DFT results

Formula; Symmetry; Method; Remark; Result
SrAl₄; I4/mmm, tetragonal; r2SCAN; -; "isochoric heat capacity (50 K) 27.5 J/(mol K); isochoric heat capacity (100 K) 66.0 J/(mol K); isochoric heat capacity (200 K) 102.0 J/(mol K); isochoric heat capacity (298 K) 113.5 J/(mol K); isochoric heat capacity (600 K) 121.5 J/(mol K); isochoric heat capacity (1000 K) 123.5 J/(mol K)"
MgZnSi2P4; I-4; r2SCAN; -; "vibrational entropy (50 K) 11.2 J/(mol K); vibrational entropy (100 K) 45.6 J/(mol K); vibrational entropy (200 K) 118.4 J/(mol K); vibrational entropy (298 K) 179.2 J/(mol K); vibrational entropy (600 K) 305.6 J/(mol K); vibrational entropy (1000 K) 404.0 J/(mol K)"
Cr2NiRu; P4/mmm; r2SCAN; -; "energy above hull 90 meV/atom; cohesive energy 4.39 eV/atom; states at Fermi level 1.08 per eV per atom; unenhanced Sommerfeld coefficient 10.16 mJ/(mol K²); density 8.85 g/cm³"
Ca4Ga3; R-3m; r2SCAN; -; "energy above hull 89 meV/atom; cohesive energy 2.80 eV/atom; states at Fermi level 0.52 per eV per atom; unenhanced Sommerfeld coefficient 8.47 mJ/(mol K²); density 3.16 g/cm³"
Sc₄Mg₃Co; P4/mmm, tetragonal; r2SCAN; -; "energy above hull 13 meV/atom; cohesive energy 3.37 eV/atom; states at Fermi level 0.57 per eV per atom; unenhanced Sommerfeld coefficient 10.72 mJ/(mol K²); density 3.01 g/cm³"
GdYbAg2; Fm-3m; r2SCAN; -; "energy above hull 0.0 meV/atom; cohesive energy 3.25 eV/atom; states at Fermi level 0.98 per eV per atom; unenhanced Sommerfeld coefficient 9.20 mJ/(mol K²); density 9.45 g/cm³; formation energy with spin-orbit coupling -0.313 eV/atom"
NbFeNi2; P4/mmm; PBEsol+DMFT; -; electronic heat capacity coefficient γ 24.500 mJ/(mol K²)
Ca₃InO; P6₃/mmc, hexagonal; r2SCAN; -; "energy above hull 22 meV/atom; cohesive energy 3.85 eV/atom; states at Fermi level 0.35 per eV per atom; unenhanced Sommerfeld coefficient 4.15 mJ/(mol K²); density 3.49 g/cm³"
RhPt6Au; C2/m; r2SCAN; -; "energy above hull 38 meV/atom; cohesive energy 5.34 eV/atom; states at Fermi level 1.16 per eV per atom; unenhanced Sommerfeld coefficient 21.92 mJ/(mol K²); density 19.78 g/cm³; formation energy with spin-orbit coupling 0.022 eV/atom"
Y₄Pd₃Al₁₆; P4/mmm, tetragonal; r2SCAN; -; "energy above hull 23 meV/atom; cohesive energy 4.35 eV/atom; states at Fermi level 0.19 per eV per atom; unenhanced Sommerfeld coefficient 10.1 mJ/(mol K²); density 4.35 g/cm³"
Na₃Hg₂F₈; C2/m, monoclinic; r2SCAN; -; "energy above hull 50 meV/atom; cohesive energy 2.97 eV/atom; states at Fermi level 0.41 per eV per atom; unenhanced Sommerfeld coefficient 12.6 mJ/(mol K²); density 5.55 g/cm³; formation energy with spin-orbit coupling -2.110 eV/atom"
amorphous silicon boron oxynitride (B/(Si+B) = 0.24, N/(N+O) = 0.76); -; r2SCAN+rVV10; a learned potential made the glass; "vibrational entropy at 300 K 1.202 k_B per atom; zero-point energy 117 meV/atom"